Simulation summary

crystal	symmetry	functional	remark	result
cubic CaPtSi	P213	r2SCAN + spin-orbit coupling	The undoped crystal's own electrons and holes change the coefficient by 10 μV/K or more up to 10²¹ per cm³ at 300 K, up to 10²¹ at 600 K and up to 10²¹ at 900 K, and the second set's often at heavier doping and lower temperature too. Those values hang on the overlap, and on giving electrons and holes the same relaxation time. HSE06 gives these bands no gap	undoped conductivity over relaxation time (300 K) 150 ×10¹⁸ per Ω m s; undoped conductivity over relaxation time (600 K) 150 ×10¹⁸ per Ω m s; undoped conductivity over relaxation time (900 K) 150 ×10¹⁸ per Ω m s
BaMg2Pd3	P6/mmm	r2SCAN	-	resistivity times mean free path along worst axis 26.3 ×10⁻¹⁶ Ω m²
rhombohedral LaCsSTe	R3m	PET-OMAD-S (machine-learned potential)	-	volume 36 Å³ per atom
monoclinic Cu5Au6In	P2/m	r2SCAN	-	interband ε2 (3 eV) 8.7; interband ε2 (5 eV) 4.8